Calculated properties

Q: What does HSE06 give for HfO(SO₄) (C2/c, monoclinic)?
A: The theoretical energy gap is 5.67 eV.

Task: estimate the r²SCAN result for YZn₃ (Pnma, orthorhombic).
Answer: theoretical energy gap 0.00 eV

Q: What does LAK give for Hf₃ZrSiCN₂ (Pm, monoclinic) (periodic 1/1 multilayer)?
A: The theoretical energy gap is 0.00 eV.

Q: What does GW (G0W0@PBE) give for Be₂TeS (P4̄m2, tetragonal)?
A: The theoretical energy gap is 2.47 eV.

Q: What does r2SCANh give for Ca3Bi2 (P-3m1)?
A: The theoretical energy gap is 1.51 eV.

Task: estimate the HSE06 result for rutile MgF₂.
Answer: theoretical energy gap 9.54 eV
In experiments on it, the band gap is 12.2 eV.

Q: What does PBEsol give for InGaP2 (P3m1) (-2.4% biaxial strain in the (0001) plane)?
A: The theoretical energy gap is 0.72 eV.
Measurements on unstrained InGaP2 (phase not stated) find a band gap of 1.86 eV (lattice-matched to GaAs; varies with ordering).

Task: estimate the rev-vdW-DF2 result for matlockite-type BaFCl (P4/nmm).
Answer: theoretical energy gap 5.35 eV

Task: estimate the AM05 result for antifluorite Li₂S ((111) plane strained biaxially by -1.2%).
Answer: theoretical energy gap 3.29 eV

Task: estimate the r2SCAN+U result for Cs₂CrTiCl₆ (C2/m, monoclinic).
Answer: theoretical energy gap 1.15 eV

Q: What does HSE06 give for Th(SeO₃)₂ (C2/c, monoclinic)?
A: The theoretical energy gap is 5.99 eV.

Task: estimate the HSE06 result for wurtzite SiGe ((0001) plane strained biaxially by +3.6%).
Answer: theoretical energy gap 0.45 eV
As measured, Si0.5Ge0.5 (alloy, amorphous) has an optical gap of 1.45 eV (film, hydrogenated a-Si,Ge:H, about 50 at.% Ge, glow discharge, Tauc plot).

Q: What does DD-r2SCANH with spin-orbit coupling give for NbI₂Cl₃ (Pmn2₁, orthorhombic)?
A: The theoretical energy gap is 3.10 eV.

Q: What does HSE06 give for NaPb2SbS4 (Fmm2)?
A: The theoretical energy gap is 1.08 eV.

Q: What does HSE06 give for Pd₂Se₃S (P2₁, monoclinic)?
A: The theoretical energy gap is 0.71 eV.

Q: What does r²SCAN give for wurtzite AgBr (P63mc)?
A: The theoretical energy gap is 1.53 eV.
In the lab, AgBr (phase not stated) shows a band gap of 2.7 eV (50 K).

Task: estimate the HSE06 result for MgCoSe₂ (R3m, rhombohedral).
Answer: theoretical energy gap 2.82 eV

Task: estimate the WC result for HfTi₂Fe (P4/mmm, tetragonal).
Answer: theoretical energy gap 0.00 eV

Q: What does PBE0@PBE give for NaNCO (R3m, rhombohedral) (+1.5% biaxial strain in (0001), no Poisson relaxation)?
A: The theoretical energy gap is 6.66 eV.

Q: What does HSE06+D3 give for RbPS2 (Imma)?
A: The theoretical energy gap is 0.31 eV.

Task: estimate the vdW-DF3-opt2 result for NO₃Cl (P2₁/m, monoclinic).
Answer: theoretical energy gap 2.72 eV

Task: estimate the HSE06@PBE result for h-BN (P63/mmc).
Answer: theoretical energy gap 4.79 eV
Measurements on it find a band gap of 6.4 eV (hexagonal, approximate).

Q: What does PW91+SOC give for rutile SnO₂ (P4₂/mnm, tetragonal) (+4.5% biaxial strain in (001), no Poisson relaxation)?
A: The theoretical energy gap is 0.32 eV.
Experimentally, SnO2 (P42/mnm) has a band gap of 3.7 eV (n-type).

Q: What does r²SCAN give for Li₆NbPS₈ (Pm, monoclinic)?
A: The theoretical energy gap is 2.64 eV.